Calculated properties

| compound | symmetry | case | theory | incompressibility [GPa] |
|---|---|---|---|---|
| sinoite (N2OSi2) | - | - | r²SCAN+rVV10 | 126 |
| AsAu3Ba6Sb2 | C2/m, No. 12 | C2/m-type ordering | PET-OMat-S (machine-learned potential) | 31 |